Computed values

PBE run on Hf5CN4 (R-3m) finished: unit-cell volume (hexagonal axes, 30 atoms) = 355.4 Å³
WC run on RbIrS2 (R-3m) finished: unit-cell volume (hexagonal axes) = 246.6 Å³, number of atoms in the cell = 12
r2SCAN run on ordered TiNI0.25Br0.75 (P4mm) finished: unit-cell volume (12 atoms) = 268.6 Å³
LDA run on Pd4AuBi (C2/m) finished: unit-cell volume = 192.2 Å³, number of atoms in the cell = 12, volume per atom = 16.02 Å³
HSE06 run on NaGaO2 (R-3m) finished: unit-cell volume (hexagonal axes) = 122.9 Å³, number of formula units Z = 3, volume per atom = 10.24 Å³
r2SCAN run on MoP2 (C2/m) finished: unit-cell volume = 175.7 Å³, number of formula units Z = 4, volume per atom = 14.64 Å³
PET-OMat-S (machine-learned potential) run on SrCaGe2Se4 (P2/m) finished: unit-cell volume = 209.3 Å³, number of formula units Z = 1, volume per atom = 26.16 Å³
PBE run on delafossite PrCuO2 finished: unit-cell volume (hexagonal axes, Z = 3) = 208.2 Å³, volume per atom = 17.35 Å³
r2SCAN run on Li2Ge3B12 (P42/mmc) finished: unit-cell volume = 325.4 Å³, number of formula units Z = 2, volume per atom = 9.570 Å³
PBE+U run on EuCo5As3 (Cmcm) finished: unit-cell volume = 530.3 Å³, number of atoms in the cell = 36
BEEF-vdW run on Ba2CdC3N6 (C2/m) finished: unit-cell volume (24 atoms) = 437.6 Å³
r2SCAN run on Mg2CdS3 (Cmc21) finished: unit-cell volume (24 atoms) = 562.6 Å³, volume per atom = 23.44 Å³
r2SCAN run on TaPd2 (Immm) finished: unit-cell volume = 93.24 Å³, number of formula units Z = 2
PBE run on RbSn(CO3)F (P3m1) finished: unit-cell volume (7 atoms) = 125.5 Å³
r2SCAN+SOC run on ZnHfBi (P4/nmm) finished: unit-cell volume = 133.8 Å³, number of atoms in the cell = 6
PBEsol run on KSbF6 (P312) finished: unit-cell volume (Z = 1) = 156.6 Å³